First-principles data

Crystal	Symmetry	System	Functional	Result	experiment
SiGe	P6̄m2	-	PBEsol	C33 189.8 GPa; C44 43.89 GPa; VRH Poisson's ratio 0.220; estimated Vickers hardness (empirical correlation) 8.496 GPa; speed of sound (longitudinal, polycrystalline) 6.303 km s⁻¹; polycrystalline transverse sound velocity 3.778 km s⁻¹	-
Cs₅GdO₄	P2₁/m	-	r2SCAN	enthalpy of formation -1.80 eV/atom	-
EuF2	P63mc	-	r2SCAN	enthalpy of formation -4.00 eV/atom	EuF2 (Fm-3m): formation enthalpy -1188 kJ/mol
InAl₂BN₄	P4̄2m	+2% uniaxial deformation along [001]	PET-MAD-S 1.6 (machine-learned potential)	strain energy 2.892 meV atom⁻¹; σ (uniaxial, tension positive) 4.647 GPa	-
SnSi₂C₃	P3m1	-	PBEsol	calculated energy band gap 0.43 eV	-
TiSiC₂	P3m1	-	B3LYP	calculated smallest direct gap 2.128 eV	-
potassium sodium niobate	R3	-	r²SCAN+rVV10	volumetric mass density 4.57 g/cm^3; signed distance to the hull of all other phases (positive above) 14 meV atom⁻¹; cohesive energy (E_coh) 6.06 eV/atom	K0.5Na0.5NbO3 (alloy, Amm2): density 4.46 g/cm³ (hot-pressed, dense ceramic)
KBa₂H₂I₃	I4mm	-	r2SCAN	net magnetic moment μ 0.00 μB per atom	-